Calculated properties

## AlLaPtAu (R3m)
DFT (PBEsol) results
bulk modulus B: 102 GPa

## Nb4VO12 (P1)
r2SCAN+U results
bulk modulus B: 90 GPa

## V5Mn3 (P4/mmm)
DFT (r2SCAN) results
bulk modulus B: 76 GPa

## K2PbMo2O8 (R-3m)
MACE-MPA-0 (machine-learned potential) results
bulk modulus B: 30 GPa

## Ni2AgIn2 (P3m1)
MACE-MPA-0 (machine-learned potential) results
bulk modulus B: 87 GPa

## potassium Kurrol's salt (KPO3) (P21/c)
DFT (r2SCAN) results
bulk modulus B: 29 GPa

## Ca3Ag2Au (P4/mmm)
DFT (r2SCAN) results
bulk modulus B: 45 GPa

## TlFeF6 (R-3)
DFT (r2SCAN) results
bulk modulus B: 24 GPa